PBEsol+DMFT predicts that Ti2Al2C3 in C2/m has an electronic heat capacity coefficient γ of 6.489 mJ/(mol K²).

PBEsol+DMFT gives Ir<sub>4</sub>VSc<sub>3</sub> in R-3m an electronic heat capacity coefficient γ of 42.704 mJ/(mol K²).

PBEsol+DMFT predicts that V3Ir2 in P4/mmm has an electronic heat capacity coefficient γ of 14.065 mJ/(mol K²).

PBEsol+DMFT predicts that Y3Co7Pd2 in R-3m has an electronic heat capacity coefficient γ of 124.3 mJ/(mol K²).

PBEsol+DMFT gives Cu<sub>3</sub>Pt<sub>2</sub>Co in Pmmm (+1.5% biaxial strain parallel to (001)) an electronic heat capacity coefficient γ of 52.998 mJ/(mol K²).

PBEsol+DMFT gives Co<sub>4</sub>Er<sub>4</sub>BC<sub>3</sub> in Fmmm an electronic heat capacity coefficient γ of 68.69 mJ/(mol K²).

PBEsol+DMFT predicts that AuPd in Pmmn (on the lattice of AuCu) has an electronic heat capacity coefficient γ of 2.464 mJ/(mol K²).

PBEsol+DMFT gives the (010) facet of V<sub>3</sub>B<sub>4</sub> in Immm (6.0-Å-thick slab) an electronic heat capacity coefficient γ of 24.255 mJ/(mol K²).

PBEsol+DMFT gives LiRhCo2C in P4/mmm an electronic heat capacity coefficient γ of 57.05 mJ/(mol K²).

PBEsol+DMFT gives NiMg<sub>2</sub>N<sub>2</sub> in C2/m an electronic heat capacity coefficient γ of 0.495 mJ/(mol K²).

PBEsol+DMFT predicts that a (10-10) film of Ti6SnSb2 (about 12 Å thick (on the ordered crystal's own axes), with Hf for the outermost Ti) has an electronic heat capacity coefficient γ of 38.916 mJ/(mol K²).

PBEsol+DMFT predicts that TaCo6Ti5 in Cmmm has an electronic heat capacity coefficient γ of 74.09 mJ/(mol K²).

PBEsol+DMFT gives Co<sub>2</sub>N in Pnnm (shear strain of +5.4% between the [001] and [100] directions) an electronic heat capacity coefficient γ of 13.242 mJ/(mol K²).

PBEsol+DMFT gives PdCo<sub>6</sub>Rh in Amm2 an electronic heat capacity coefficient γ of 124.00 mJ/(mol K²).

PBEsol+DMFT gives MoRuAu in Fmm2 an electronic heat capacity coefficient γ of 8.889 mJ/(mol K²).

PBEsol+DMFT gives RhRuLa in Imma an electronic heat capacity coefficient γ of 6.183 mJ/(mol K²).

PBEsol+DMFT predicts that the (110) facet of GaPd<sub>2</sub>Sc in Fm-3m (6.7-Å-thick slab) has an electronic heat capacity coefficient γ of 6.360 mJ/(mol K²).

PBEsol+DMFT predicts that Cu<sub>4</sub>NiPt<sub>4</sub> in I4/mmm has an electronic heat capacity coefficient γ of 17.955 mJ/(mol K²).

PBEsol+DMFT predicts that a thin film exposing the (001) face of InTi (approximately 10 Å in thickness, {10-10}-oriented in the parent hexagonal frame, gold in place of the outermost indium) has an electronic heat capacity coefficient γ of 13.788 mJ/(mol K²).

PBEsol+DMFT predicts that CrTiP in P-62m has an electronic heat capacity coefficient γ of 5.484 mJ/(mol K²).

PBEsol+DMFT predicts that CuNiLaNaAs<sub>2</sub> in P3m1 ((1,1) superlattice) has an electronic heat capacity coefficient γ of 10.848 mJ/(mol K²).

PBEsol+DMFT predicts that NbWC<sub>2</sub> in Amm2 (keeping the WMoC<sub>2</sub> lattice) has an electronic heat capacity coefficient γ of 6.628 mJ/(mol K²).

PBEsol+DMFT predicts that Ni<sub>2</sub>La<sub>3</sub>N<sub>6</sub> in I4/mmm (at 3 GPa) has an electronic heat capacity coefficient γ of 9.66 mJ/(mol K²).

PBEsol+DMFT predicts that PtCr<sub>3</sub> in Pm-3m has an electronic heat capacity coefficient γ of 18.548 mJ/(mol K²).

PBEsol+DMFT gives CuCo<sub>3</sub>AlTa in R3m an electronic heat capacity coefficient γ of 27.126 mJ/(mol K²).

PBEsol+DMFT gives Ru<sub>9</sub>ScY<sub>2</sub> in R-3m (keeping the Y<sub>2</sub>ScFe<sub>9</sub> lattice) an electronic heat capacity coefficient γ of 55.96 mJ/(mol K²).

PBEsol+DMFT gives VZr<sub>3</sub>C<sub>4</sub> in Cmmm an electronic heat capacity coefficient γ of 8.064 mJ/(mol K²).

PBEsol+DMFT gives Co<sub>2</sub>Y<sub>4</sub>Mg<sub>3</sub> in P2/m (uniaxially strained by -1.5% along [100]) an electronic heat capacity coefficient γ of 22.068 mJ/(mol K²).

PBEsol+DMFT gives Zr3RuFe2 in P4/mmm an electronic heat capacity coefficient γ of 9.960 mJ/(mol K²).

PBEsol+DMFT gives AuPdO<sub>2</sub> in R-3m (remark: doubtful: the result may have an error that comes from the set-up or the analysis) an electronic heat capacity coefficient γ of 7.160 mJ/(mol K²).

PBEsol+DMFT predicts that NiTa7 in P4/mmm has an electronic heat capacity coefficient γ of 12.648 mJ/(mol K²).

PBEsol+DMFT gives W2Co5Ir5 in Pmmm (1 + 1 superlattice) an electronic heat capacity coefficient γ of 43.87 mJ/(mol K²).